Calculated properties

With SOGGA, we obtain for ScFeO3 (space group R-3c) a conventional cell volume (hexagonal axes) of 278.9 Å³, a number of atoms in the cell of 30 and a volume per atom of 9.295 Å³.

With r2SCAN, we obtain for Na4Al3Ti3O12Cl (space group P-43n) a conventional cell volume of 777.9 Å³, a number of atoms in the cell of 46 and a volume per atom of 16.91 Å³.

With r2SCAN, we obtain for PbSi$_{3}$O$_{8}$ (space group P2/m) a conventional cell volume of 109.9 Å³ and a number of formula units Z of 1.

Calculations on manganic phosphate (space group Cmcm) with PBE yield a conventional cell volume (24 atoms) of 268.9 Å³.

With HSE06, we obtain for CuBS2 (space group I-42d) a conventional cell volume of 225.9 Å³ and a number of atoms in the cell of 16.

With r2SCAN, we obtain for K3NaAg4(NO3)4F4 (space group P1) a conventional cell volume of 402.6 Å³ and a number of atoms in the cell of 28.

With PBEsol, we obtain for K$_{2}$Mg$_{2}$PSb (space group P4mm) a conventional cell volume of 165.7 Å³ and a number of atoms in the cell of 6.

With PET-MAD-S 1.6 (machine-learned potential), we obtain for In$_{6}$P$_{4}$AsSb (space group P3m1) a conventional cell volume of 330.4 Å³ and a number of formula units Z of 1.

With r²SCAN+rVV10, we obtain for Ge$_{2}$CdO$_{2}$I$_{2}$ (space group C2/m) a conventional cell volume of 323.1 Å³ and a number of atoms in the cell of 14.

With r²SCAN+U, we obtain for HfW4O12 (space group P-1) a conventional cell volume (Z = 1) of 211.8 Å³.

With r²SCAN+rVV10, we obtain for indium gallium antimonide (In$_{3}$GaSb$_{4}$) (space group P$\bar{4}$3m) a conventional cell volume (8 atoms) of 264.3 Å³.

With EAM (force field), we obtain for intermetallic Mo$_{5}$Ag$_{3}$ (space group C2/m) a conventional cell volume (16 atoms) of 267.7 Å³ and a volume per atom of 16.73 Å³.

With HSE06, we obtain for cesium scandium selenide (CsScSe$_{2}$) (space group P6$_{3}$/mmc) a conventional cell volume (8 atoms) of 233.5 Å³.

With PET-MAD-S 1.6 (machine-learned potential), we obtain for Cd2Ir2Al3Sn (space group Cm) a conventional cell volume of 289.1 Å³, a number of formula units Z of 2 and a volume per atom of 18.07 Å³.

With GFN1-xTB (tight binding), we obtain for spinel zinc gallium oxide (space group Fd$\bar{3}$m) a conventional cell volume (56 atoms) of 654.4 Å³.

Calculations on potassium trihydrogen selenite (space group Pbcn) with LAK yield a conventional cell volume of 628.3 Å³ and a number of formula units Z of 4.

Calculations on Zn3CoFe8O16 (space group P-4m2) with r2SCAN yield a conventional cell volume (Z = 1) of 297.9 Å³.

With PBEsol, we obtain for ScPtGaAl (space group Cmc21) a conventional cell volume of 268.6 Å³ and a number of atoms in the cell of 16.

Calculations on intermetallic Ti$_{3}$PtAl$_{4}$ (space group Pm) with PET-OMAD-S (machine-learned potential) yield a conventional cell volume of 122.3 Å³ and a number of atoms in the cell of 8.

With r2SCAN, we obtain for rhodium platinum germanide (RhPt$_{2}$Ge$_{2}$) (space group P$\bar{3}$m1) a conventional cell volume of 82.72 Å³ and a number of formula units Z of 1.

Calculations on rubidium sodium lithium sulfide (RbNaLi$_{2}$S$_{2}$) (space group P4mm) with LDA yield a conventional cell volume of 121.8 Å³ and a number of formula units Z of 1.

With PBE, we obtain for iron bismuth antimonide (FeBiSb) (space group P2$_{1}$/c) a conventional cell volume (12 atoms) of 268.0 Å³ and a volume per atom of 22.33 Å³.

With r2SCAN, we obtain for silver bismuth sulfide (Ag$_{3}$BiS$_{3}$) (space group R3c) a conventional cell volume (hexagonal axes, 42 atoms) of 958.0 Å³ and a volume per atom of 22.81 Å³.

Calculations on L12 TaRh$_{3}$ with PET-OMat-S (machine-learned potential) yield a conventional cell volume (Z = 1) of 58.99 Å³ and a volume per atom of 14.75 Å³.